Simulation summary

Crystal & Symmetry & Functional & Remark & Result \\
\hline
Cmcm TiSi2(010) on P21/m Bi2In4S9(100) & - & r2SCAN+rVV10 with HSE06 band edges & this method failed a lab check: a barrier's change between two metals on one substrate & Schottky barrier height for holes 2.10 eV \\
Ca2Y2AgAuTe6 & Amm2 & HSEsol & - & computed minimum vertical band gap 1.452 eV \\